[hybrid DFT (HSE06)] RbZnBe₃F₉ in P6̄c2: calculated least direct gap = 8.82 eV, calculated band gap with spin-orbit coupling = 8.81 eV
[hybrid DFT (HSE06)] Mn5V4O12 in C2/c: calculated least direct gap = 1.95 eV
[hybrid DFT (HSE06)] Rb₂PaIr₃O₁₂ in R3̄m: calculated least direct gap = 0.73 eV
[hybrid DFT (HSE06)] RbLaW₂O₈ in C2/m: calculated least direct gap = 5.24 eV, calculated band gap with spin-orbit coupling = 5.16 eV, calculated least direct gap with spin-orbit coupling = 5.19 eV
[hybrid DFT (HSE06)] C14H16BrNO4 in P21: calculated least direct gap = 3.44 eV, calculated band gap with spin-orbit coupling = 3.43 eV
[hybrid DFT (HSE06)] KIrH₂Cl₈ in P1̄: calculated least direct gap = 1.18 eV
[hybrid DFT (HSE06)] Ca₃W₂O₉ in R3̄c: calculated least direct gap = 4.34 eV, calculated band gap with spin-orbit coupling = 4.20 eV, density = 6.24 g/cm³, energy above competing phases = 71 meV/atom
[hybrid DFT (HSE06)] K₃SnTe₃ in P2₁/c: calculated least direct gap = 2.07 eV, calculated band gap with spin-orbit coupling = 1.92 eV, calculated least direct gap with spin-orbit coupling = 1.98 eV
[hybrid DFT (HSE06)] Na₂MnHfTe₄ in P2/m: calculated least direct gap = 0.71 eV, calculated band gap with spin-orbit coupling = 0.66 eV
[hybrid DFT (HSE06)] ErMoO4F in P21/c (remark: 4f levels left out): calculated least direct gap = 5.37 eV
[hybrid DFT (HSE06)] C₁₁H₁₁FN₂O in P2₁: calculated least direct gap = 5.02 eV, calculated band gap with spin-orbit coupling = 4.97 eV
[hybrid DFT (HSE06)] Sr₃CaPa₂N₆ in C2/m: calculated least direct gap = 1.99 eV, calculated band gap with spin-orbit coupling = 1.75 eV, calculated least direct gap with spin-orbit coupling = 1.75 eV